First-principles data

DFT (r2SCAN) run on Al2MgCaLi2N4 [P21] finished: unit cell volume (Z = 2) = 213.6 Å³
DFT (r2SCAN) run on Ni2TaP2 [P-3m1] finished: unit cell volume = 66.97 Å³, number of atoms in the cell = 5
DFT (PBEsol) run on BiCdEuK2Sb [I212121] finished: volume of the unit cell = 851.9 Å³, number of formula units Z = 4
r²SCAN+rVV10 run on PtCa2 [I4/mcm] finished: unit cell volume (12 atoms) = 311.5 Å³, volume per atom = 25.96 Å³
DFT (r2SCAN) run on CdP2O6 [C2/c] finished: conventional cell volume = 981.4 Å³, number of formula units Z = 8, volume per atom = 13.63 Å³
rigid-ion Morse (force field) run on LiNbO3-type SnZnO3 finished: unit cell volume (hexagonal axes, Z = 6) = 330.9 Å³
DFT (r2SCAN) run on SnCoMn [I4mm] finished: unit cell volume (6 atoms) = 93.42 Å³, volume per atom = 15.57 Å³
MEAM (force field) run on Cu2Pd [C2/m] finished: cell volume V (Z = 4) = 146.7 Å³, volume per atom = 12.23 Å³